Simulation summary

Cu4YLi (F-43m, no. 216) | r2SCAN-L | cell volume V (24 atoms): 362.3 Å³ | volume per atom: 15.10 Å³
NbTa3Hf4N4 (I4mm, no. 107) | r2SCAN | cell volume V: 338.1 Å³ | number of formula units Z: 2
NbC (Immm, no. 71) | PBEsol | cell volume V (4 atoms): 44.00 Å³
Pb2SbVO6 (Amm2) | MACE-MPA-0 (machine-learned potential) | cell volume V: 271.3 Å³ | number of formula units Z: 2
Zn2AuRh (Fm-3m, no. 225) | r2SCAN | cell volume V: 228.2 Å³ | number of atoms in the cell: 16
MoTi3Se8 (P-6m2, no. 187) | GFN1-xTB (tight binding) (remark: doubtful: it relaxed to a cell whose proportions differ from the given one's by over 8%) | cell volume V: 235.3 Å³ | number of atoms in the cell: 12 | volume per atom: 19.61 Å³
Ti5Te4 (I4/m, no. 87) | LDA | cell volume V: 368.7 Å³ | number of atoms in the cell: 18
Cu2FeO2F (P-3m1) | PBE+U | cell volume V (12 atoms): 130.4 Å³
K2Se2O7 (C2) | r2SCAN | cell volume V: 412.9 Å³ | number of atoms in the cell: 22
GaInN2 (P3m1, no. 156) | PBEsol | cell volume V: 53.67 Å³ | number of atoms in the cell: 4
stannite SnHgCu2Se4 | HSE12 | cell volume V: 396.7 Å³ | number of formula units Z: 2
Ag2Mg3Se4 (P-43m, no. 215) | PET-OMat-S (machine-learned potential) | cell volume V (9 atoms): 233.2 Å³ | volume per atom: 25.91 Å³
Hg2STe (P-4m2) | Stillinger-Weber (force field) | cell volume V: 116.3 Å³ | number of atoms in the cell: 4
ScNiLa2O6 (C2/m, no. 12) | r2SCAN+U | cell volume V (20 atoms): 247.0 Å³
AuRuY2 (P4/mmm, no. 123) | r2SCAN | cell volume V (4 atoms): 85.16 Å³
Cu2PO5H (P21/c, no. 14) | r2SCAN+U | cell volume V (Z = 4): 397.4 Å³
rocksalt MgO | PBEsol | cell volume V: 74.60 Å³ | number of atoms in the cell: 8
Pt9Al2In (P-3m1) | SCAN+rVV10 | cell volume V: 175.3 Å³ | number of atoms in the cell: 12
Mn2Ba2O5 (Pbam, no. 55) | r2SCAN+U | cell volume V (18 atoms): 254.0 Å³ | volume per atom: 14.11 Å³
SnGe3Si6 (I-4m2, no. 119) | GFN1-xTB (tight binding) | cell volume V (20 atoms): 470.4 Å³
Al2SrSb2 (R-3m, no. 166) | r2SCAN | cell volume V (hexagonal axes): 452.9 Å³ | number of atoms in the cell: 15
GaRa3N3 (P21/c, no. 14) | r2SCAN | cell volume V: 617.7 Å³ | number of atoms in the cell: 28 | volume per atom: 22.06 Å³
MgCaS2 (R-3m, no. 166) | revPBE | cell volume V (hexagonal axes, Z = 3): 251.7 Å³
In2Sr (P63/mmc, no. 194) | r2SCAN | cell volume V: 178.7 Å³ | number of formula units Z: 2
YIn2B3O9 (P-3c1, no. 165) | HSE06 | cell volume V: 327.9 Å³ | number of formula units Z: 2
Th2LaO4N (R3m, no. 160) | r2SCAN | cell volume V (hexagonal axes, 24 atoms): 376.1 Å³
rocksalt PbS | r2SCAN+rVV10 | cell volume V: 210.2 Å³ | number of formula units Z: 4 | volume per atom: 26.27 Å³
TlInAs2 (P4/mmm) | MACE-MPA-0 (machine-learned potential) | cell volume V (Z = 1): 105.3 Å³
AlPt2Mn (Fm-3m, no. 225) | PBE | cell volume V (16 atoms): 237.8 Å³ | volume per atom: 14.86 Å³
In3Ga2N5 (C2/m) | PET-MAD-S 1.6 (machine-learned potential) | cell volume V: 227.2 Å³ | number of formula units Z: 2
ReGd2B6 (Pbam, no. 55) | r2SCAN | cell volume V: 397.4 Å³ | number of atoms in the cell: 36
Ga7N2P2As3 (R3m, no. 160) | r2SCAN | cell volume V (hexagonal axes, 42 atoms): 784.0 Å³